Within r²SCAN, Cu2SiO4 (I-42d) (+1.6% biaxial strain in the (001) plane) (remark: doubtful: two programs disagree under PBEsol) is found to have a half-trace of the in-plane stress tensor (compression negative) of 0.347 GPa. Within r²SCAN, Mg3P2O8 (No. 64) (+2% biaxial strain in the (001) plane) is found to have a half-trace of the in-plane stress tensor (compression negative) of 4.237 GPa.